First-principles data

At the r²SCAN+U level, MoO11P3Si in No. 167 shows a field gradient Vzz (Mo) of -1.41 ×10²¹ V/m², a field gradient's asymmetry (Mo) of 0.00, a quadrupole coupling size (Mo) of 0.751 MHz, a highest NQR line (Mo) of 0.225 MHz, a field gradient Vzz (Si) of -0.073 ×10²¹ V/m² and a field gradient's asymmetry (Si) of 0.00.

At the r²SCAN + spin-orbit coupling level, orthorhombic GeS in No. 62 shows a undoped Seebeck coefficient with scattering by density of states (900 K) of -369 μV/K.

At the B3LYP level, BaO6SrTi2 in No. 25 ((2,2) superlattice) shows a calculated band gap of 3.75 eV. When Ba0.5Sr0.5TiO3 (alloy, Pm-3m) is measured, the optical gap is 3.96 eV (film).

According to r2SCAN, FeNiS4 in No. 14 has an electrons per atom (filled shells, Ni 3d) of 8.5, a band centre from the valence band top (filled shells, Ni 3d) of -2.84 eV, an electrons per atom (filled shells, Fe 3d) of 6.8, a band centre from the valence band top (filled shells, Fe 3d) of -1.79 eV, an electrons per atom (filled shells, S 3p) of 4.4 and a band centre from the valence band top (filled shells, S 3p) of -5.00 eV.

According to HSE06 + spin-orbit coupling, p-type carriers in AsCa4OSb in No. 107 has a highest power factor over relaxation time (300 K) of 5.1 ×10¹⁰ W/(m K² s), a highest power factor over relaxation time (600 K) of 16 ×10¹⁰ W/(m K² s) and a highest power factor over relaxation time (900 K) of 29 ×10¹⁰ W/(m K² s).

According to r2SCAN, FeNi5 in No. 12 has an energy of formation of -0.05 eV per atom.

At the r²SCAN+U level, ZnGa2VO6 in C2/c shows a hole mass (along c) of 2.1 m_e and a hole mass (along b) of 38 m_e.

According to r2SCAN, Ir4La2Sn3Zn in No. 115 has a field gradient Vzz (La) of -3.58 ×10²¹ V/m², a field gradient's asymmetry (La) of 0.98, a quadrupole coupling size (La) of 17.8 MHz, a highest NQR line (La) of 3.43 MHz, a field gradient Vzz (Zn) of 0.98 ×10²¹ V/m² and a field gradient's asymmetry (Zn) of 0.00.

According to PBEsol, rutile-type O2Zr (at 8 GPa) has a lowest optical phonon at the zone centre (negative if imaginary) of 55.93 cm⁻¹ and a lattice thermal conductivity across the c axis at 300 K of 13.47 W/(m K). As measured, O2Zr (phase not stated) at ambient pressure has a thermal conductivity of 2.1 W/(m K) (ceramic, 298 K).

According to r2SCAN, AuF5Mg in No. 2 has a volume of 13.6 Å³ per atom.

At the r²SCAN+U level, CoF5La in No. 15 shows a field gradient Vzz (La) of -6.38 ×10²¹ V/m², a field gradient's asymmetry (La) of 0.31, a quadrupole coupling size (La) of 31.8 MHz, a highest NQR line (La) of 6.74 MHz, a field gradient Vzz (Co) of -8.85 ×10²¹ V/m² and a field gradient's asymmetry (Co) of 0.67.

At the r2SCAN level, YSe/ZnSe(001) shows an interface energy of -1.22 J/m².

At the r2SCAN level, Ca2MgPd4Sb3 in No. 115 shows an absorption of a small sphere in water (400 to 700 nm) of 26 μm²/μm³ and an absorption of a small sphere in water (700 to 1350 nm) of 8.5 μm²/μm³.

According to r2SCAN, LaCuAl in Pnma has a colour CIELAB (L*) of 81, a colour CIELAB (a*) of -1, a colour CIELAB (b*) of -2 and a colour CIELAB (C*) of 3.

According to r2SCAN, Co2Rh3 in P-3m1 has a bulk modulus of 237 GPa.

At the r²SCAN + spin-orbit coupling level, SSb2Sn2Te4 in No. 164 (remark: The undoped crystal's own electrons and holes change the coefficient by 10 μV/K or more up to 10¹⁸ per cm³ at 300 K, up to 10¹⁹ at 600 K and up to 10²⁰ at 900 K, and the second set's often at heavier doping and lower temperature too. Those values hang on the gap, and on giving electrons and holes the same relaxation time. r2SCAN usually makes a gap too narrow. HSE06 gives these bands a gap of 0.11 eV) shows a undoped conductivity over relaxation time (a, 600 K) of 1.2 ×10¹⁸ per Ω m s, a undoped conductivity over relaxation time (a, 900 K) of 3.6 ×10¹⁸ per Ω m s and a undoped conductivity over relaxation time (c, 600 K) of 0.36 ×10¹⁸ per Ω m s.

At the r2SCAN level, InNiY in No. 62 shows a volume of 20.1 Å³ per atom.

According to r2SCAN, CdO5Ti2 in No. 63 has a shear modulus of 52 GPa and a Young's modulus of 142 GPa.

At the r²SCAN+U level, CrV2MoO6 in R3 (at 300 K) shows a lattice thermal conductivity (a) of 18 W/(m K), a lattice thermal conductivity (b) of 18 W/(m K) and a lattice thermal conductivity (c) of 21 W/(m K).

According to r2SCAN, MgTi2Se4 in C2/m has a mean Bader charge (Mg) of 1.68 e, a mean Bader charge (Ti) of 1.59 e and a mean Bader charge (Se) of -1.22 e.

According to r2SCAN, ErGeTi in No. 129 has a shear modulus of 61.9 GPa, a Young's modulus of 153 GPa, a Poisson ratio of 0.24, a density of 7.77 g/cm³, a hydrostatic bulk modulus of 96.2 GPa and a universal anisotropy index of 0.67.

At the PBEsol+SOC level, WMo2Ni in P4/mmm shows a density of states within about 0.2 eV of the Fermi level of 0.791 states/eV per atom.

At the r²SCAN+rVV10 level, AtK3O in No. 221 shows an electrons per atom (filled shells, K 3p) of 6.0, a band centre from the valence band top (filled shells, K 3p) of -14.08 eV, an electrons per atom (filled shells, O 2p) of 5.4, a band centre from the valence band top (filled shells, O 2p) of -0.44 eV, an electrons per atom (filled shells, At 6p) of 5.6 and a band centre from the valence band top (filled shells, At 6p) of -3.62 eV.

At the r²SCAN+rVV10 with HSE06 band edges level, Fm-3m CaS(100) on F-43m BAs(110) shows a valence offset (film less substrate) of -1.14 eV and a conduction offset (film less substrate) of 0.506 eV.

According to r2SCAN, Ga2ScZr2 in No. 127 has a volume of 20.0 Å³ per atom.

According to PBEsol, fergusonite LaNbO4 in No. 15 (remark: doubtful: the cell's symmetry or starting geometry may have kept it from a lower structure) has a mean distance from the La site to its 8 nearest neighbours of 2.485 Å.

According to r²SCAN+rVV10, a C2O4Sn(10-1) slab in No. 15 (top layer O, then O and C) has a surface energy of 0.22 J/m².

According to r2SCAN, Bi3Hf4SbTi8 in No. 8 has a volume of 20.2 Å³ per atom.

At the r²SCAN+rVV10 level, the body-centered cubic Li(100)/orthorhombic ZrSi(010) interface shows a work of separation of 1.74 J/m², a shortest distance across of 2.48 Å and a contact potential of -1.59 eV.

According to r2SCAN, dilute-limit In incorporation in beta-NV2 in No. 162 (remark: it replaces V) has a heat of solution at saturation of 3.58 eV and a change of volume of 8.1 Å³ per solute atom.

At the r²SCAN+rVV10 with HSE06 band edges level, substitutional lanthanum on the strontium site in Br6SrTh in No. 51 (remark: further charges may be stable; Its formation energy is below zero at every Fermi level, so either the crystal takes up this defect in bulk, or a competing phase that would limit it isn't listed) shows a zero phonon line (hole capture at charge 0) of 3.16 eV, a relaxation energy (hole capture at charge 0) of 0.56 eV, a mean phonon energy (hole capture at charge 0) of 17 meV, a lower bound on the Huang Rhys factor (hole capture at charge 0) of 33.7, a classical barrier to nonradiative capture (hole capture at charge 0) of 3.05 eV and an emission peak if radiative (hole capture at charge 0) of 2.61 eV.

According to r2SCAN, MgRu2V in No. 225 has a density of 8.36 g/cm³, an energy above competing phases of 90 meV/atom, a cohesive energy of 4.95 eV/atom and a states at Fermi level of 0.83 per eV per atom.